First-principles data

YInGaN3 (I4mm) | PBE | unit cell volume 153.7 Å³ | number of atoms in the cell 12 | volume per atom 12.81 Å³
ZrTaRu₂ (Fm3̄m, #225) | r2SCAN | cell volume V 263.0 Å³ | number of formula units Z 4
C16 Zr₂Ni (I4/mcm, #140) | HSE06 | conventional cell volume (12 atoms) 219.4 Å³
SrPd₂AsSb (I4mm, #107) | PBEsol | cell volume V 212.7 Å³ | number of formula units Z 2
AgZn₂AlSe₄ (Pm, #6) | PBEsol | volume of the unit cell 187.6 Å³ | number of formula units Z 1 | volume per atom 23.44 Å³
SrLi2O2 (I41/amd) | SevenNet-0+D3(BJ) (machine-learned potential) | conventional cell volume (20 atoms) 270.1 Å³
SrMnCoP₂ (I4̄m2, #119) | PET-OMat-S (machine-learned potential) | volume of the conventional unit cell 168.5 Å³ | number of formula units Z 2
AuInI₄ (R3̄m, #166) | PBE+D3(BJ) | unit cell volume (hexagonal axes) 1207 Å³ | number of atoms in the cell 36
Hf₂SiGeO₈ (Fmm2, #42) | MACE-MPA-0 (machine-learned potential) | volume of the conventional unit cell (48 atoms) 1210 Å³
CaMn₂NAs (Cmcm, #63) | r2SCAN | unit cell volume (20 atoms) 318.5 Å³
Zr₁₂Sn₂TcSiO₃₂ (C2, #5) | r2SCAN | unit cell volume 1070 Å³ | number of atoms in the cell 96
Rb₂TaTe₃ (P1̄, #2) | r2SCAN+rVV10 | unit cell volume (Z = 2) 496.8 Å³
Ga2S2Te (R-3m) | rev-vdW-DF2 | unit cell volume (hexagonal axes) 325.8 Å³ | number of formula units Z 3
CdHgSTe (P3m1, #156) | PBE+D3(BJ) | unit-cell volume 120.3 Å³ | number of formula units Z 1
NaCl-type GaP | PBEsol | unit-cell volume (Z = 4) 131.7 Å³
CdPbSnSe₂Te (Imm2, #44) | PET-OMat-S (machine-learned potential) | unit-cell volume 347.8 Å³ | number of atoms in the cell 12
Zn₂TeSe (Cm, #8) | r2SCAN | cell volume 484.7 Å³ | number of atoms in the cell 16
Ag₂InGaO₄ (Pnnm, #58) | PET-MAD-S 1.6+D3(BJ) (machine-learned potential) | cell volume V 210.1 Å³ | number of atoms in the cell 16
Ti₃Pd (Cmcm, #63) | HSE06 | unit cell volume 262.4 Å³ | number of formula units Z 4
ScCu2Au2Sn (Imm2) | GAM | unit-cell volume (Z = 2) 218.7 Å³
Th₂Pt₃CuAl₄ (P4̄m2, #115) | r2SCAN | unit cell volume (Z = 1) 188.2 Å³
o-HfO₂ (Pca2₁, #29) | r2SCAN | volume of the conventional unit cell 133.5 Å³ | number of atoms in the cell 12
Sr₂RuNbO₆ (P4/mmm, #123) | MACE-MPA-0 (machine-learned potential) | volume of the unit cell (Z = 1) 131.8 Å³
ScAuGe (F4̄3m, #216) | r2SCAN | cell volume V 242.3 Å³ | number of formula units Z 4 | volume per atom 20.19 Å³
CoRu₂Sb (Fm3̄m, #225) | HSE06 | cell volume V 230.6 Å³ | number of atoms in the cell 16
RbSc₂PS₂ (P3̄m1, #164) | r2SCAN+rVV10 | unit cell volume 133.1 Å³ | number of atoms in the cell 6
In₂AsSb (P3m1, #156) | PET-OMAD-S (machine-learned potential) | cell volume V (4 atoms) 125.5 Å³
MgBe₂Te₃ (Cc, #9) | PBEsol | unit cell volume 608.7 Å³ | number of formula units Z 4
Ni₃AlO₆ (P3̄m1, #164) | r2SCAN | unit-cell volume 392.0 Å³ | number of atoms in the cell 40
WIr₂Ga (P4/mmm, #123) | r2SCAN | cell volume V (4 atoms) 57.34 Å³
La₆YTh (P4/mmm, #123) | r2SCAN | conventional cell volume (8 atoms) 287.4 Å³
Gd3AsSe2 (Immm) | r2SCAN | conventional cell volume 299.6 Å³ | number of formula units Z 2 | volume per atom 24.97 Å³